Simulation summary

At the PBEsol level, La3As4 (space group I-43d) shows a unit cell volume (Z = 4) of 711.5 Å³.

At the LDA level, ZnMgS2 (space group P4/mmm) shows a cell volume of 65.41 Å³ and a number of formula units Z of 1.

According to PBE, LuScSi2O7 (space group C2) has a volume of the conventional unit cell of 270.4 Å³ and a number of atoms in the cell of 22.

According to r²SCAN, Ba2O3 (space group I41md) has a unit cell volume of 384.6 Å³, a number of formula units Z of 4 and a volume per atom of 19.23 Å³.

According to MACE-MPA-0 (machine-learned potential), Sn2Cd2SeTe3 (space group R3m) has a conventional cell volume (hexagonal axes, 24 atoms) of 708.3 Å³.

According to PBE, siderite (FeCO3) has a cell volume V (hexagonal axes) of 293.9 Å³ and a number of atoms in the cell of 30.

At the r²SCAN level, BaCs2P2O6 (space group R-3m) shows a cell volume (hexagonal axes, 33 atoms) of 633.9 Å³.

According to MACE-MPA-0 (machine-learned potential), AlCo4SiO8 (space group F-43m) has a unit-cell volume of 563.2 Å³ and a number of formula units Z of 4.